Simulation summary

hexagonal beryllium oxide [No. 186], Niᵢ diffusion, wurtzite, 2+ charge state, unpaired electrons: 2 by r2SCAN → (0 0 1) in-plane migration barrier 1.36 eV, 3D migration energy Em (upper bound) 1.68 eV